Simulation summary

At the DFT (r2SCAN) level, tetragonal RhAg$_{2}$Zn$_{4}$ in I4/mmm shows a conventional cell volume of 223.8 Å³ and a number of formula units Z of 2.

At the DFT (r2SCAN) level, In2RuO5 in C2/m shows a volume of the conventional unit cell (64 atoms) of 782.1 Å³.